{"formula": "IrRhSe3", "sg": "R-3, #148", "case": "spin-restricted", "xc": "r2SCAN+rVV10", "volume [Å³ per atom]": 18.9}
{"formula": "FeMnV2", "sg": "Fm-3m, #225", "xc": "r2SCAN", "magnetisation [T]": 0.22, "spin polarisation at Fermi level [%]": 54}